DFT results

Crystal	Space group	Method	Remark	Result	measured
tetragonal Nb₄MoGaAl₂	I4/mcm	r²SCAN	-	density 7.36 g/cm³; cohesive energy 5.49 eV/atom; states at Fermi level 0.817 per eV per atom	-
a-Se₃₇S₂₄Ge₂₀As₁₉	-	r2SCAN+rVV10	a learned potential made the glass	density 3.74 g/cm³	-
ScGaO3	P63/mmc	r²SCAN	-	density 4.91 g/cm³; energy above competing phases 14 meV/atom; cohesive energy 6.04 eV/atom	-
monoclinic Sc₃NiGe₃	C2/m	r²SCAN	-	density 5.56 g/cm³; energy above competing phases 4 meV/atom; cohesive energy 4.92 eV/atom; states at Fermi level 0.43 per eV per atom	-
tetragonal ordered Mg₀.₇₅Zn₀.₂₅O	I4/mmm	r²SCAN	-	density 4.48 g/cm³; energy above competing phases 22 meV/atom; cohesive energy 4.86 eV/atom	-
Heusler Ni₂HfSn	-	r²SCAN	-	density 11.44 g/cm³; energy above competing phases 74 meV/atom; cohesive energy 5.21 eV/atom; states at Fermi level 0.47 per eV per atom	density = 11.35 g/cm³ (AlCu2Mn type, powder, X-ray density)
amorphous Sb7Ge5Se88	-	r2SCAN+rVV10	a learned potential made the glass	density 4.390 g/cm³; Young's modulus 13.484 GPa; mean coordination 2.196; mean bond length 2.420 Å; formation energy 0.010 eV/atom	-
rhombohedral ZnInGa₃ON₄	R3m	r2SCAN+rVV10	-	density 6.27 g/cm³; energy above competing phases 66 meV/atom; cohesive energy 4.27 eV/atom	-